Simulation summary

Crystal	Space group	Theory	Unit cell volume [Å³]	Number of atoms in the cell
tetragonal RhPdZnAl	P4mm	PET-MAD-S 1.6 (machine-learned potential)	54.66	4